{"formula": "C30H22Fe2N4O4", "sg": "P-1", "case": "iron-57 Mössbauer spectra", "xc": "r2SCAN+rVV10", "Fe isomer shift relative to α-Fe [mm/s]": 0.41, "quadrupole splitting ΔE_Q of Fe [mm/s]": 1.94, "Fe-site V_zz [×10²¹ V/m²]": 11.6, "EFG asymmetry parameter η at the Fe site": 0.08}
{"formula": "CoSc2Zr", "sg": "Imm2", "xc": "r²SCAN", "average volume of scandium atoms by Bader partitioning [Å3]": 13.5, "average volume of zirconium atoms by Bader partitioning [Å3]": 25.6, "average volume of cobalt atoms by Bader partitioning [Å3]": 26.8}
{"formula": "Cl7IMn3", "sg": "Cm", "xc": "HSE06", "calculated bandgap energy [eV]": 0.00}
{"formula": "2H-S2W", "sg": "P63/mmc", "case": "sulfur interstitial, defect formation energy minimized over growth conditions", "xc": "r2SCAN+rVV10 with HSE06 band edges", "remark": "further charges may be stable", "energy of formation for net charge 0 with the electron chemical potential at the VBM [eV]": 2.84, "energy of formation for net charge -1 with the electron chemical potential at the VBM [eV]": 4.73, "energy of formation for net charge -2 with the electron chemical potential at the VBM [eV]": 7.09}
{"formula": "Al2InIr3", "sg": "P4/mmm", "xc": "r²SCAN", "plasma frequency ω_p [eV]": 5.44, "RMS Fermi velocity [×10⁵ m/s]": 7.25, "ρ_0λ product [×10⁻¹⁶ Ω m²]": 14.2, "plasma frequency along the direction where it is lowest [eV]": 5.40, "plasma frequency along the direction where it is highest [eV]": 5.46, "product of bulk resistivity and mean free path (ρ_0λ) along the optimal axis [×10⁻¹⁶ Ω m²]": 11.5}
{"formula": "C11H9AgClN3S", "sg": "P-1", "xc": "r2SCAN+rVV10", "energy separation ΔE to the next valence band [eV]": 0.17}
{"formula": "O6SnSrW", "sg": "P312", "xc": "PBEsol", "atomic volume [Å3/atom]": 14.4}
{"formula": "Hg2Se5SnZn2", "sg": "R3m", "xc": "PBEsol", "calculated bandgap energy [eV]": 0.00}
{"formula": "InNSc2(10-10)", "sg": "P63/mmc", "xc": "PBEsol", "work function φ [eV]": 3.54}
{"formula": "NpO12Tm6", "sg": "R-3", "xc": "HSE06", "remark": "4f levels left out", "calculated bandgap energy [eV]": 3.88}
{"formula": "Br5CsSn2", "sg": "I4/mcm", "xc": "r2SCAN+rVV10", "bulk elastic modulus [GPa]": 14}
{"formula": "HfRh2Pt", "sg": "P4/mmm", "xc": "r²SCAN", "EFG asymmetry parameter η at the Hf site": 0.00, "Rh-site V_zz [×10²¹ V/m²]": -3.63}
{"formula": "Nb2VMo8", "sg": "P1", "xc": "r²SCAN", "stiffness coefficient c45 [GPa]": -15.9, "stiffness coefficient c46 [GPa]": 24.3, "stiffness coefficient c56 [GPa]": -0.1}
{"formula": "Ba2KNpO5", "sg": "Immm", "xc": "r2SCAN shifted to the HSE06 gap", "direct absorption edge (α = 1 μm⁻¹) [eV]": 3.57, "calculated onset energy in excess of the band gap E_g [eV]": 0.58, "direct absorption edge (α = 10 μm⁻¹) [eV]": 5.36, "coefficient of direct absorption for 589 nm light [per μm]": 0.00, "ideal solar cell efficiency for a 0.5 μm thick absorber with direct absorption only [%]": 1.1}
{"formula": "AlMgNbRu(110)", "sg": "F-43m", "case": "13.3 Å thick film", "xc": "HSE06", "calculated bandgap energy [eV]": 0.00}
{"formula": "Mn2ScSe6Tl3", "sg": "C2/m", "xc": "r²SCAN", "net magnetization [T]": 0.32, "spin polarization P at the Fermi energy [%]": 88}